DFT results

- Fr2CuCr4O14·2H2O in No. 2: r2SCAN+U shifted to the HSE06 gap long-wavelength refractive index 1.86, ion-clamped dielectric constant 3.47, index of refraction at 589 nm 1.91, birefringence Δn at long wavelengths 0.096, optical birefringence at 589 nm 0.102, Abbe value 26
- iron monoboride (FeB) in No. 141, (112) facet, terminated by B over Fe: DFT-r2SCAN surface energy per unit area 2.1 J m-2
- Ag7AlF12 in P-1: DFT-r2SCAN 24 component of the elastic stiffness tensor in Voigt notation 4.8 GPa, 25 component of the elastic stiffness tensor in Voigt notation -10.6 GPa, 26 component of the elastic stiffness tensor in Voigt notation 19.2 GPa, 34 component of the elastic stiffness tensor in Voigt notation 0.1 GPa, 35 component of the elastic stiffness tensor in Voigt notation -10.8 GPa, 36 component of the elastic stiffness tensor in Voigt notation 5.4 GPa
- CsBa2Al2F11 in No. 139: DFT-r2SCAN principal component of the electric field gradient at the cesium site -2.88 ×10²¹ V/m², electric field gradient asymmetry η at the cesium nucleus 0.00, Cs quadrupolar coupling magnitude 0.239 MHz, position of the highest-frequency peak in the cesium NQR spectrum 0.051 MHz, principal component of the electric field gradient at the barium site -0.81 ×10²¹ V/m², electric field gradient asymmetry η at the barium nucleus 0.00